Q: What does r2SCAN+rVV10 with HSE06 band edges give for the MnSe(100)/ZnSnP₂(110) interface?
A: The E_v(MnSe) - E_v(ZnSnP₂) is 0.03 eV and the E_c(MnSe) - E_c(ZnSnP₂) is 0.51 eV.

Task: estimate the r2SCAN+U result for FeMg₁₀O₁₁ in P-1.
Answer: elastic stiffness C45 -4.8 GPa, elastic stiffness C46 -8.2 GPa and elastic stiffness C56 -5.8 GPa

Task: estimate the PBEsol result for GePd₃ in Fm-3m.
Answer: density of states N(E) averaged over approximately E_F ± 0.2 eV 0.466 states/eV per atom and mean Fermi velocity ⟨v_F⟩ 7.272 10⁵ m/s

Task: estimate the r2SCAN result for NiPd₄ in I4/mmm.
Answer: reflectivity for light of wavelength 450 nm 66 %, reflectivity for light of wavelength 550 nm 69 %, reflectivity for light of wavelength 633 nm 73 % and reflectivity for light of wavelength 650 nm 73 %

Q: What does r2SCAN give for Cu₂Mg₈Rh in C2/m?
A: The interband part of Im ε(ω) at a photon energy of 0.5 eV is 102, the interband part of Im ε(ω) at a photon energy of 0.75 eV is 62, the interband part of Im ε(ω) at a photon energy of 1 eV is 39, the interband part of Im ε(ω) at a photon energy of 1.25 eV is 24, the interband part of Im ε(ω) at a photon energy of 1.5 eV is 17 and the interband part of Im ε(ω) at a photon energy of 2 eV is 17.

Q: What does r2SCAN give for the Mössbauer signal from 155Gd nuclei in Ga₃GdRu in Pm-3m?
A: The Gd IS (vs. SmPd₃ source) is 0.54 mm/s, the gadolinium nuclear quadrupole coupling e²Qq is 7.53 mm/s, the V_zz at the Gd nucleus is 17.1 ×10²¹ V/m² and the EFG asymmetry (Gd) is 0.00.

Q: What does r2SCAN give for Hf₄PdPt in P4/mmm (-2.4% strain applied along the [001] axis)?
A: The average Poisson strain is 0.823 %.

Q: What does r2SCAN+rVV10 give for Hg₃S₄Tl₂ in C2/c?
A: The elastic stiffness C46 is 3.3 GPa.

Task: estimate the r2SCAN+rVV10 result for MoB₂(10−14) with a Tl(0001) overlayer.
Answer: work of separation W_sep 1.57 J m⁻², work of adhesion W_ad (at most 2γ_metal) 0.94 J m⁻², contact angle θ 0 degrees and interlayer distance at the interface 2.38 Å

Task: estimate the r2SCAN result for CaAg in Pm-3m.
Answer: ε′(633 nm) -10 and absorptive part ε_2 of the complex permittivity for 633 nm light 8.9

Task: estimate the r2SCAN result for Mn₂Pt₃Zn in P4/mmm.
Answer: intraband plasma frequency 2.98 eV, v_F,rms 4.90 ×10⁵ m/s, λ × ρ_0 30.4 ×10⁻¹⁶ Ω m², ω_p,min 2.72 eV, maximum plasma energy ħω_p 3.44 eV and ρλ product along the best axis 22.6 ×10⁻¹⁶ Ω m²

Q: What does r2SCAN+rVV10 give for Ta₂C(0001) grown on rhombohedral InSe(0001)?
A: The shortest nearest-neighbour distance across the interface is 2.52 Å and the interfacial dipole energy is -0.06 eV.

Task: estimate the RPBE result for the Ge₂Li₂Th(001) surface in I4/mmm.
Answer: non-dissociative N₂ adsorption energy with the RPBE functional -0.89 eV

Q: What does evGW0 give for zinc blende GaSb in F-43m (geometry from r2SCAN plus rVV10 nonlocal correlation)?
A: The theoretical E_gap is 0.99 eV.
In experiments on it, the band gap is 0.67 eV (298 K).

Q: What does r2SCAN give for Ru4Ir5 in I4/mmm?
A: The shear modulus μ is 243 GPa and the elastic modulus is 596 GPa.

Q: What does r2SCAN give for Al₆C₄Mn in P-3m1?
A: The site magnetic moment (max.) is 4.01 Bohr magnetons, the magnetisation μ_0M is 0.00 T, the modulus of the electron spin polarization P(E_F) is 0.00 % and the energy gain of the FM state over the most stable alternative spin configuration is -77 meV per magnetic atom.

Task: estimate the r2SCAN+SOC result for Ga₃Rh in P4₂/mnm (remark: The undoped crystal's own electrons and holes change the coefficient by 10 μV/K or more up to 10²¹ per cm³ at 300 K, up to 10²¹ at 600 K and up to 10²¹ at 900 K, and the second set's often at heavier doping and lower temperature too. Those values, of which some even have their sign reversed, hang on the overlap, and on giving electrons and holes the same relaxation time. HSE06 gives these bands no gap).
Answer: undoped electrical conductivity over relaxation time along the a axis at 300 K 46 ×10¹⁸ per Ω m s, undoped electrical conductivity over relaxation time along the a axis at 600 K 50 ×10¹⁸ per Ω m s, undoped electrical conductivity over relaxation time along the a axis at 900 K 55 ×10¹⁸ per Ω m s, intrinsic σ/τ along c at 300 K 100 ×10¹⁸ per Ω m s, intrinsic σ/τ along c at 600 K 110 ×10¹⁸ per Ω m s and intrinsic σ/τ along c at 900 K 120 ×10¹⁸ per Ω m s

Task: estimate the r2SCAN result for CsIrO₈S₂ in C2/m.
Answer: pressure coefficient of the band gap dE_g/dP 9.6 meV/GPa, theoretical bandgap volume deformation potential α_V -0.32 eV, theoretical a_V (lowest direct gap) -0.30 eV and bulk modulus 33.6 GPa

Q: What does r2SCAN+rVV10 give for K3AgZr2Se6 in C2/m?
A: The effective electron mass at 9° to the a direction is 0.78 m_e, the effective mass of electrons along the crystallographic b axis is 1.1 m_e and the m_e* (9° from c*) is 2.4 m_e.

Q: What does a dielectric-dependent hybrid+SOC give for the PbSnO₃/Pb₀.₅Sr₀.₅HfO₃ heterojunction on PbSnO₃(001) (remark: this method failed a lab check: barrier for electrons)?
A: The E_c(Pb0.5Sr0.5HfO3) - E_c(PbSnO3) is 1.465 eV.

Task: estimate the r2SCAN+rVV10 result for C₂₄H₂₆Cr in P-1.
Answer: spacing between the uppermost valence band and the next one of like spin 1.42 eV

Q: What does r2SCAN shifted to the HSE06 gap give for Li2NpN2 in P-3m1?
A: The n(0) is 2.74, the ion-clamped dielectric constant is 7.49, the n(589 nm) is 3.12, the long-wavelength refractive-index anisotropy is 0.712, the Δn(589 nm) is 1.114 and the lowest photon energy with direct absorption coefficient α_dir ≥ 1 μm⁻¹ is 2.49 eV.

Q: What does r2SCAN+rVV10 give for Sr6N2Te3 in R-3c (at 600 K)?
A: The phononic part of the thermal conductivity for heat flow along the crystallographic a axis is 0.80 W/(m·K), the lattice thermal conductivity κ_l in the b direction is 0.80 W/(m·K) and the lattice thermal conductivity along the c axis is 1.1 W/(m·K).

Task: estimate the r2SCAN result for HfLa₃LiO₉Ti in P3c1.
Answer: bulk modulus 109 GPa